{"compound": "Ca5LaIn4", "space_group": "P4/mmm", "method": "r²SCAN", "hull distance [meV per atom]": 103, "cohesion energy [eV per atom]": 2.84, "density of states at the Fermi level [per eV per atom]": 0.68, "γ_band [mJ/(mol K²)]": 16.0, "density ρ [g/cm^3]": 4.30}
{"compound": "TaZn2Al", "space_group": "P4/mmm", "method": "r²SCAN", "hull distance [meV per atom]": 43, "cohesion energy [eV per atom]": 3.83, "density of states at the Fermi level [per eV per atom]": 0.20, "γ_band [mJ/(mol K²)]": 1.88, "density ρ [g/cm^3]": 9.43, "formation enthalpy with spin-orbit coupling [eV per atom]": -0.208}
{"compound": "BaCaLa2O2F6", "space_group": "Pmma", "method": "r²SCAN, quasi-harmonic to first order, at constant pressure, with the electrons' part, if any", "heat capacity at constant pressure at 300 K (r2SCAN) [J/(mol K)]": 276}
{"compound": "YCr2Fe2", "space_group": "I4/mmm", "method": "r²SCAN", "hull distance [meV per atom]": 318, "cohesion energy [eV per atom]": 3.78, "density of states at the Fermi level [per eV per atom]": 0.70, "γ_band [mJ/(mol K²)]": 8.20, "density ρ [g/cm^3]": 6.28}
{"compound": "Zr3Nb3N4O6", "space_group": "Amm2", "method": "PBEsol+DMFT", "remark": "doubtful: the average over energy may be far from the value at the Fermi level itself, and can even change the other way", "Sommerfeld coefficient γ [mJ/(mol K²)]": 11.46}
{"compound": "LiZrNiGa", "space_group": "F-43m", "method": "r²SCAN", "constant-volume heat capacity at 50 K [J/(mol K)]": 16.4, "constant-volume heat capacity at 100 K [J/(mol K)]": 48.8, "constant-volume heat capacity at 200 K [J/(mol K)]": 77.6, "constant-volume heat capacity at 298 K [J/(mol K)]": 88.0, "constant-volume heat capacity at 600 K [J/(mol K)]": 96.4, "constant-volume heat capacity at 1000 K [J/(mol K)]": 98.4}
{"compound": "ScH2Br", "space_group": "P21/c", "method": "r²SCAN+rVV10, harmonic", "r2SCAN ratio of the top to the bottom of the first phonon gap (1 if gapless)": 2.11, "zero-point energy (r2SCAN) [meV per atom]": 120.0, "r2SCAN vibrational entropy at 298 K [J/(mol K)]": 76.4}
{"compound": "Ag6Mo2O7ClF3", "space_group": "P3m1", "method": "r²SCAN", "constant-volume heat capacity at 50 K [J/(mol K)]": 156, "constant-volume heat capacity at 100 K [J/(mol K)]": 258, "constant-volume heat capacity at 200 K [J/(mol K)]": 357, "constant-volume heat capacity at 298 K [J/(mol K)]": 403, "constant-volume heat capacity at 600 K [J/(mol K)]": 450, "constant-volume heat capacity at 1000 K [J/(mol K)]": 466}
{"compound": "D019 WCo3", "space_group": "P63/mmc", "system": "ε_biax = -1% in the (0001) plane", "method": "PBEsol+DMFT", "Sommerfeld coefficient γ [mJ/(mol K²)]": 18.336}
{"compound": "Ca2CuO4", "space_group": "I4/mmm", "method": "PBEsol+DMFT", "Sommerfeld coefficient γ [mJ/(mol K²)]": 2.156}
{"compound": "Rh3Zn3Ga", "space_group": "Cmmm", "method": "r²SCAN", "hull distance [meV per atom]": 64, "cohesion energy [eV per atom]": 3.87, "density of states at the Fermi level [per eV per atom]": 0.27, "γ_band [mJ/(mol K²)]": 4.41, "density ρ [g/cm^3]": 9.35}
{"compound": "CsPdNpSe3", "space_group": "Cmcm", "method": "r²SCAN+rVV10", "cohesion energy [eV per atom]": 4.35, "density of states at the Fermi level [per eV per atom]": 0.43, "γ_band [mJ/(mol K²)]": 6.06, "density ρ [g/cm^3]": 6.89, "formation enthalpy with spin-orbit coupling [eV per atom]": -1.307}
{"compound": "Si22.5Ca21.6O34.1N21.8 glass", "method": "r²SCAN+rVV10", "remark": "a learned potential made the glass", "S_vib(300 K) [k_B per atom]": 1.96, "phonon zero-point energy [meV per atom]": 86.3}
{"compound": "Ba4Pd2Pt", "space_group": "I-42d", "method": "r²SCAN", "hull distance [meV per atom]": 36, "cohesion energy [eV per atom]": 3.76, "density of states at the Fermi level [per eV per atom]": 0.44, "γ_band [mJ/(mol K²)]": 7.28, "density ρ [g/cm^3]": 6.84, "formation enthalpy with spin-orbit coupling [eV per atom]": -0.586}
{"compound": "CoNi5Cu2", "space_group": "I4/mmm", "method": "r²SCAN", "hull distance [meV per atom]": 35, "cohesion energy [eV per atom]": 4.44, "density of states at the Fermi level [per eV per atom]": 0.61, "γ_band [mJ/(mol K²)]": 11.44, "density ρ [g/cm^3]": 9.23}
{"compound": "Li7NbO6", "space_group": "R3", "method": "r²SCAN", "lattice vibrational entropy at 50 K [J/(mol K)]": 6, "lattice vibrational entropy at 100 K [J/(mol K)]": 29, "lattice vibrational entropy at 200 K [J/(mol K)]": 113, "lattice vibrational entropy at 298 K [J/(mol K)]": 199, "lattice vibrational entropy at 600 K [J/(mol K)]": 402, "lattice vibrational entropy at 1000 K [J/(mol K)]": 570}
{"compound": "HfRh6Ga5", "space_group": "Cmmm", "method": "r²SCAN", "hull distance [meV per atom]": 6, "cohesion energy [eV per atom]": 5.24, "density of states at the Fermi level [per eV per atom]": 0.27, "γ_band [mJ/(mol K²)]": 7.6, "density ρ [g/cm^3]": 11.21, "formation enthalpy with spin-orbit coupling [eV per atom]": -0.804}
{"compound": "Ba4ZrAs4", "space_group": "P42/nmc", "method": "r²SCAN+rVV10", "constant-volume heat capacity at 50 K [J/(mol K)]": 117.9, "constant-volume heat capacity at 100 K [J/(mol K)]": 179.1, "constant-volume heat capacity at 200 K [J/(mol K)]": 210.6, "constant-volume heat capacity at 298 K [J/(mol K)]": 217.8, "constant-volume heat capacity at 600 K [J/(mol K)]": 223.2, "constant-volume heat capacity at 1000 K [J/(mol K)]": 224.1}
{"compound": "TiV4CrGa2", "space_group": "P42/mcm", "system": "double counting: fixed, bands: pbesol, kelvin: 600", "method": "PBEsol+DMFT at 600 K with a fixed double counting", "smaller of the magnetic-ion shares of the valence and conduction band edge states in DMFT, taken as 0 when no gap exists or a wide band sets it [%]": 0.00, "electronic heat capacity coefficient by DMFT [mJ/(mol K²)]": 48.8}
{"compound": "SrPtSbO6", "space_group": "P312", "method": "r²SCAN", "hull distance [meV per atom]": 51, "cohesion energy [eV per atom]": 4.60, "density of states at the Fermi level [per eV per atom]": 0.56, "γ_band [mJ/(mol K²)]": 11.79, "density ρ [g/cm^3]": 6.42, "formation enthalpy with spin-orbit coupling [eV per atom]": -1.607}
{"compound": "Sr2Rh3CuSb4", "space_group": "P-4m2", "method": "r²SCAN", "hull distance [meV per atom]": 47, "cohesion energy [eV per atom]": 4.10, "density of states at the Fermi level [per eV per atom]": 0.49, "γ_band [mJ/(mol K²)]": 11.4, "density ρ [g/cm^3]": 7.72, "formation enthalpy with spin-orbit coupling [eV per atom]": -0.696}
{"compound": "tungsten-aluminum metallic glass (70 at.% W and 30 at.% Al)", "method": "r²SCAN", "remark": "a learned potential made the glass; some cells are partly ordered", "S_vib(300 K) [k_B per atom]": 3.98, "phonon zero-point energy [meV per atom]": 34.3}
{"compound": "kyanite (Al2SiO5)", "experimental value": "standard entropy = 20 cal/(mol K) (kyanite, 298 K)", "method": "r²SCAN", "lattice vibrational entropy at 50 K [J/(mol K)]": 0.8, "lattice vibrational entropy at 100 K [J/(mol K)]": 8.8, "lattice vibrational entropy at 200 K [J/(mol K)]": 43.2, "lattice vibrational entropy at 298 K [J/(mol K)]": 83.2, "lattice vibrational entropy at 600 K [J/(mol K)]": 188.0, "lattice vibrational entropy at 1000 K [J/(mol K)]": 280.8}
{"compound": "Ag2Ga(s)", "method": "r²SCAN", "relative volume of formation [%]": -6.49, "formation energy [kJ/mol]": -3.12, "energy above the convex hull of competing phases [kJ/mol]": -3.0, "elastic modulus [GPa]": 75.9, "volume modulus of elasticity [GPa]": 97, "G [GPa]": 28}
{"compound": "Nb3Tc4Ga2", "space_group": "I4/mmm", "method": "r²SCAN, harmonic, at constant volume", "harmonic heat capacity CV at 298 K (r2SCAN) [J/(mol K)]": 208.8}
{"compound": "Ba2SiTe4", "space_group": "P21/m", "method": "r²SCAN+rVV10", "lattice vibrational entropy at 50 K [J/(mol K)]": 79.8, "lattice vibrational entropy at 100 K [J/(mol K)]": 163.1, "lattice vibrational entropy at 200 K [J/(mol K)]": 267.4, "lattice vibrational entropy at 298 K [J/(mol K)]": 332.5, "lattice vibrational entropy at 600 K [J/(mol K)]": 452.2, "lattice vibrational entropy at 1000 K [J/(mol K)]": 540.4}
{"compound": "Ba4Mg3Au", "space_group": "P4/mmm", "method": "r²SCAN", "hull distance [meV per atom]": 55, "cohesion energy [eV per atom]": 2.30, "density of states at the Fermi level [per eV per atom]": 0.95, "γ_band [mJ/(mol K²)]": 18.00, "density ρ [g/cm^3]": 4.37, "formation enthalpy with spin-orbit coupling [eV per atom]": -0.213}
{"compound": "Ni8Zn", "space_group": "I4/mmm", "system": "-2% uniaxial strain along [110]", "method": "PBEsol+DMFT", "Sommerfeld coefficient γ [mJ/(mol K²)]": 107.82}
{"compound": "CaHfPd6", "space_group": "P4/mmm", "method": "r²SCAN", "hull distance [meV per atom]": 7, "cohesion energy [eV per atom]": 4.86, "density of states at the Fermi level [per eV per atom]": 0.41, "γ_band [mJ/(mol K²)]": 7.68, "density ρ [g/cm^3]": 10.81, "formation enthalpy with spin-orbit coupling [eV per atom]": -0.724}
{"compound": "Ga2Te5", "space_group": "I4/m", "method": "r²SCAN+rVV10, harmonic", "r2SCAN ratio of the top to the bottom of the first phonon gap (1 if gapless)": 1.2, "zero-point energy (r2SCAN) [meV per atom]": 21.6, "r2SCAN vibrational entropy at 298 K [J/(mol K)]": 304.5}
{"compound": "Na2MgSiO4", "space_group": "Pc", "method": "r²SCAN", "constant-volume heat capacity at 50 K [J/(mol K)]": 19.2, "constant-volume heat capacity at 100 K [J/(mol K)]": 58.4, "constant-volume heat capacity at 200 K [J/(mol K)]": 113.6, "constant-volume heat capacity at 298 K [J/(mol K)]": 144.0, "constant-volume heat capacity at 600 K [J/(mol K)]": 180.0, "constant-volume heat capacity at 1000 K [J/(mol K)]": 192.0}
{"compound": "B2O3-I", "experimental value": "standard entropy = 54 J/(mol K) (hexagonal, 298 K)", "method": "r²SCAN", "lattice vibrational entropy at 50 K [J/(mol K)]": 2.0, "lattice vibrational entropy at 100 K [J/(mol K)]": 11.5, "lattice vibrational entropy at 200 K [J/(mol K)]": 33.5, "lattice vibrational entropy at 298 K [J/(mol K)]": 54.5, "lattice vibrational entropy at 600 K [J/(mol K)]": 109.0, "lattice vibrational entropy at 1000 K [J/(mol K)]": 162.0}